Calculated properties

Within revPBE, NdB4 (P4/mbm) is found to have a volume of the unit cell (Z = 4) of 218.8 Å³ and a volume per atom of 10.94 Å³.

Within r²SCAN, CrPd12Al3 (P4/mmm, tetragonal) is found to have a unit cell volume (Z = 1) of 233.1 Å³.

Within GGA-PBEsol, PtTe (Cmcm, orthorhombic) is found to have a conventional cell volume (Z = 4) of 171.2 Å³.

Within HSE, CaMgRh2O2 (Fmmm, orthorhombic) is found to have a cell volume V (Z = 8) of 685.3 Å³ and a volume per atom of 14.28 Å³.

Within PET-OMat-S (machine-learned potential), Hf8Co4As3P (Cm) is found to have a unit-cell volume of 544.9 Å³ and a number of formula units Z of 2.

double perovskite Cs2NaInBr6 was studied in PET-OMat-S (machine-learned potential), where its volume of the conventional unit cell (40 atoms) equals 1470 Å³.

Within r²SCAN, YV4Cu3O12 (Im-3, cubic) is found to have a unit-cell volume (40 atoms) of 387.3 Å³.

Ni3Ta7O20 (Cmmm, orthorhombic) was studied in r²SCAN, where its unit-cell volume equals 680.4 Å³, its number of atoms in the cell equals 60 and its volume per atom equals 11.34 Å³.